Simulation summary

At the CHGNet 0.3.0 (machine-learned potential) level, CoPd₃ [P4/mmm] shows a minimum optical phonon frequency ω_min at the Γ point (imaginary modes negative) of 65.77 1/cm.
According to Boltzmann equation in r2SCAN, YWN₂ [Pnma] has a fractional contribution of intermode tunnelling to κph at T = 300 K from the phonon Boltzmann equation in r2SCAN of 0.83 % and a mean relative phonon linewidth at 300 K (BTE, r2SCAN) of 0.50 %.
According to AFQMC on cohesion (against r2SCAN+rVV10), BaCaNI [R-3m] has an auxiliary-field quantum Monte Carlo correction to the cohesive energy of -0.24 eV per atom.
According to r2SCAN meta-GGA, Y₂AlTeSeBr₃Cl₂ [Pcc2] has a shear modulus of 5 GPa and a Young's modulus of elasticity of 14 GPa.